Simulation summary

Within MACE-MPA-0 (machine-learned potential), orthorhombic ScGa<sub>2</sub>AlN<sub>4</sub> (space group Amm2) is found to have a cell volume of 193.8 Å³ and a number of formula units Z of 2. Within PBEsol, monoclinic PtIrNiSi<sub>3</sub> (space group Pm) is found to have a cell volume of 157.3 Å³ and a number of atoms in the cell of 12. monoclinic Sn<sub>5</sub>Si<sub>3</sub>Ge<sub>2</sub> (space group Cm) was studied in HSE03, where its cell volume equals 554.1 Å³ and its number of formula units Z equals 2. Within PBEsol, δ-HAlO<sub>2</sub> (space group Pmn2<sub>1</sub>) is found to have a cell volume (Z = 2) of 55.92 Å³. bcc Sb was studied in PBEsol, where its cell volume equals 51.83 Å³ and its number of atoms in the cell equals 2. Within rev-vdW-DF2, A15 Mo3Ge (space group Pm-3n) is found to have a cell volume of 120.6 Å³ and a number of atoms in the cell of 8. Within PBE, rhombohedral Ti<sub>4</sub>HfCN<sub>4</sub> (space group R3m) is found to have a cell volume (hexagonal axes, 30 atoms) of 305.3 Å³. tetragonal CdZnPb<sub>2</sub>Sb<sub>4</sub> (space group I-4) was studied in PBEsol, where its cell volume equals 544.8 Å³ and its number of atoms in the cell equals 16. rhombohedral C<sub>3</sub>PN<sub>3</sub> (space group R3m) was studied in r2SCAN+D4, where its cell volume (hexagonal axes) equals 487.0 Å³, its number of formula units Z equals 3 and its volume per atom equals 23.19 Å³. β-Ta<sub>2</sub>N was studied in MACE-MPA-0 (machine-learned potential), where its cell volume equals 122.1 Å³ and its number of atoms in the cell equals 9. orthorhombic VFe<sub>3</sub>Al<sub>2</sub> (space group Cmmm) was studied in r2SCAN, where its cell volume (Z = 4) equals 287.0 Å³. monoclinic ordered ZnS<sub>0.25</sub>Se<sub>0.75</sub> (space group Cm) was studied in Stillinger-Weber (force field), where its cell volume equals 353.2 Å³, its number of atoms in the cell equals 16 and its volume per atom equals 22.08 Å³. Within rev-vdW-DF2, rhombohedral Al<sub>2</sub>B<sub>5</sub>N<sub>4</sub>P<sub>3</sub> (space group R3m) is found to have a cell volume (hexagonal axes, Z = 3) of 411.8 Å³ and a volume per atom of 9.805 Å³. orthorhombic CsMg<sub>3</sub>CdP<sub>3</sub> (space group Pmm2) was studied in mBEEF, where its cell volume equals 205.1 Å³ and its number of formula units Z equals 1. orthorhombic CdMnVO<sub>5</sub> (space group Pbam) was studied in r2SCAN, where its cell volume equals 360.6 Å³, its number of atoms in the cell equals 32 and its volume per atom equals 11.27 Å³. Within r2SCAN, orthorhombic GePBr (space group Pnnm) is found to have a cell volume (12 atoms) of 327.8 Å³.